a hydrogen-like model (on r²SCAN's band mass) gives a P interstitial (Pᵢ) in Cu₂CdSnSeS₃ (Cm) (remark: a hydrogen-like estimate) an acceptor level position above Ev of 0.06 eV and a depth ΔE of the deepest defect level from the closer of Ec and Ev of 0.06 eV.
r²SCAN+U gives LuYCr2O8 (F222) an effective density of states for holes at T = 300 K of 3.5e+20 cm⁻³, a splitting between the top valence band and the next same-spin band of 0.00 eV and an energy spacing ΔE between the α- and β-spin valence-band tops of 2.09 eV.
r2SCAN meta-GGA predicts that SrNiSn₂ (Pnma) has an unsigned quadrupole coupling constant (QCC) of Ni of 4.57 MHz and a highest nuclear quadrupole resonance frequency of nickel of 2.45 MHz.
r²SCAN+rVV10 gives ordered Ba₀.₇₅Ca₀.₂₅Te (Cmmm) a first-order pressure coefficient of the electronic gap of -66.2 meV/GPa, a theoretical volume deformation potential of the band gap aV of 2.26 eV, a theoretical volume deformation potential of the minimum direct band gap of 2.25 eV and a bulk modulus B of 34.2 GPa.
r²SCAN+U gives NiS₃O₉ (Cc) a splitting between the top valence band and the next same-spin band of 0.11 eV.
r²SCAN+rVV10 gives Sb4Te3 (R-3m) an ε2^inter(0.5 eV) of 30, an ε2^inter(0.75 eV) of 32, an ε2^inter(1 eV) of 38, an ε2^inter(1.25 eV) of 49, an ε2^inter(1.5 eV) of 60 and an ε2^inter(2 eV) of 54.
r2SCAN meta-GGA predicts that Tl₂AgCu₂F₇ (I4/mmm) has an E_f of -1.74 eV/atom.
r²SCAN+rVV10 predicts that ZrIn₂SiTe (P4/nmm) has an E_f of -0.52 eV/atom.